{"formula": "YbCoC₂(111)", "sg": "Amm2, no. 38", "case": "top layer Co, then Yb", "xc": "DFT-r2SCAN", "work function [eV]": 3.43}
{"formula": "Rb₃U₂O₅F₂", "sg": "Cmcm, no. 63", "xc": "r²SCAN+U", "energy above hull [meV/atom]": 45, "density [g/cm³]": 6.33}
{"formula": "K₃Yb(BO₃)₂", "sg": "Pnnm, no. 58", "xc": "r²SCAN shifted to the HSE06 gap", "onset of direct absorption at 1 per μm [eV]": 4.23, "calculated onset above band gap [eV]": 0.04, "onset of direct absorption at 10 per μm [eV]": 5.48, "direct absorption at 589 nm [per μm]": 0.00, "efficiency of an ideal solar cell 0.5 μm thick by direct absorption [%]": 0.0}
{"formula": "monoclinic double perovskite Sr₂InNbO₆", "case": "vacant Sr site, in the growth that favours it most", "xc": "r²SCAN with HSE06 band edges", "formation energy with Fermi level at valence band top (charge +2) [eV]": 1.96, "formation energy with Fermi level at valence band top (charge +1) [eV]": 2.81, "formation energy with Fermi level at valence band top (charge -1) [eV]": 4.91, "formation energy with Fermi level at valence band top (charge -2) [eV]": 6.21}
{"formula": "Na₆MnO₄", "sg": "P6₃mc, no. 186", "xc": "r²SCAN+U", "highest phonon frequency [cm-1]": 550, "highest longitudinal phonon frequency at gamma [cm-1]": 546, "mean phonon frequency [cm-1]": 241, "Debye temperature of the mean phonon frequency [K]": 463, "widest phonon gap [cm-1]": 49, "zero point energy [meV/atom]": 44.9}
{"formula": "Na₂TlCl₃", "sg": "Pmc2₁, no. 26", "xc": "BSE on r²SCAN", "linear dichroism of the Cl K edge [Mb]": 0.11, "depth of the Cl K edge's first peak under the conduction band by the Bethe-Salpeter equation [eV]": -2.3}
{"formula": "La₃AgSiSe₇", "sg": "P6₃, no. 173", "case": "Mn replacing La", "xc": "r²SCAN with HSE06 band edges", "remark": "further charges may be stable", "transition level above valence band (+2/0) [eV]": 0.04, "transition level below conduction band (+2/0) [eV]": 2.32, "transition level above valence band (0/-1) [eV]": 0.48, "transition level below conduction band (0/-1) [eV]": 1.88}
{"formula": "2H-MoS₂", "sg": "P6₃/mmc, no. 194", "case": "vacant S site", "xc": "DFT-HSE06", "emission width at 300 K (hole capture at charge -1) [eV]": 0.17}
{"formula": "Au₃CuGa₂(010)", "sg": "Pmmn, no. 59", "case": "10.7 Å film", "xc": "DFT-PBEsol", "work function [eV]": 4.55}
{"formula": "Sn2Sb", "sg": "I4/mmm", "xc": "r²SCAN+rVV10", "formation energy [eV per atom]": 0.18}
{"formula": "TiVC₂", "sg": "I4₁/amd, no. 141", "xc": "DFT-r2SCAN", "density [g/cm³]": 5.39, "energy above competing phases [meV/atom]": 38, "cohesive energy [eV/atom]": 6.89, "states at Fermi level [per eV per atom]": 0.31}
{"formula": "La₄CuAg₂In", "sg": "R3̄m, no. 166", "xc": "BEEF-vdW", "density of states within about 0.2 eV of the Fermi level [states/eV per atom]": 1.115}
{"formula": "orthorhombic perovskite CaZrS₃", "case": "vacant S site, site 4c at 0.46 0.25 0.63", "xc": "r²SCAN with HSE06 band edges", "remark": "further charges may be stable", "transition level above valence band (+2/+1) [eV]": 2.01, "transition level below conduction band (+2/+1) [eV]": 0.01, "transition level above valence band (+1/0) [eV]": 2.02, "transition level below conduction band (+1/0) [eV]": 0.00}
{"formula": "Zr₃Se", "sg": "Pnma, no. 62", "case": "single bismuth impurity atom", "xc": "DFT-r2SCAN", "remark": "it replaces Se; with a chemical potential of -3.17 eV for the replaced atom", "heat of solution from its element [eV]": -0.75}
{"formula": "Gd2Co7-type Th₂Fe₇", "xc": "DFT-r2SCAN", "remark": "metallic, and in good metals electrons carry most of the heat", "bulk over shear modulus": 2.19, "longitudinal sound speed [km/s]": 4.35, "transverse sound speed [km/s]": 2.31, "mean sound speed [km/s]": 2.59, "Debye temperature [K]": 306, "minimum lattice thermal conductivity [W/(m K)]": 0.79}
{"formula": "HfZr₂B₆", "sg": "P3̄1m, no. 162", "xc": "DFT-r2SCAN", "density of states within about 0.4 eV of the Fermi level [states/eV per atom]": 0.094}
{"formula": "NaTl₃Np₃S₈", "sg": "R3̄m, no. 166", "xc": "r²SCAN+rVV10", "electron effective mass [electron masses]": 5.60}
{"formula": "MgY₃N", "sg": "Pm3̄m, no. 221", "case": "+3% biaxial strain in the (001) plane, other dimensions held", "xc": "rMGGAC", "remark": "doubtful: the average over energy may be far from the value at the Fermi level itself, and can even change the other way", "density of states within about 0.2 eV of the Fermi level [states/eV per atom]": 0.570}
{"formula": "Y2Cu2In", "sg": "P4/mbm", "case": "(201) surface", "xc": "DFT-r2SCAN", "work function [eV]": 3.46}
{"formula": "Mg₂Al₂MnS₆", "sg": "C2/m, no. 12", "xc": "DFT-r2SCAN", "volume [Å³ per atom]": 17.9}
{"formula": "Zn5S4Te", "sg": "R3m", "case": "at 4.5 GPa", "xc": "DFT-HSE06", "lowest optical phonon at the zone centre (negative if imaginary) [cm⁻¹]": 35.07}
{"formula": "PbSnGeCl₆", "sg": "P4₂nm, no. 102", "xc": "r²SCAN+rVV10", "mean Bader basin volume (Pb) [Å³]": 24.4, "mean Bader basin volume (Sn) [Å³]": 22.4, "mean Bader basin volume (Ge) [Å³]": 16.4, "mean Bader basin volume (Cl) [Å³]": 33.8}
{"formula": "SrS₃", "sg": "P4̄2₁m, no. 113", "case": "As replacing S, site 2c at 0 0.5 0.19, in the growth that favours it most", "xc": "r²SCAN with HSE06 band edges", "remark": "further charges may be stable", "formation energy with Fermi level at valence band top (charge 0) [eV]": 1.04, "formation energy with Fermi level at valence band top (charge -1) [eV]": 2.37}
{"formula": "Cs₂MnVSe₄", "sg": "Fddd, no. 70", "xc": "r²SCAN+rVV10", "field gradient Vzz (Se) [×10²¹ V/m²]": 1.25, "field gradient's asymmetry (Se)": 0.87}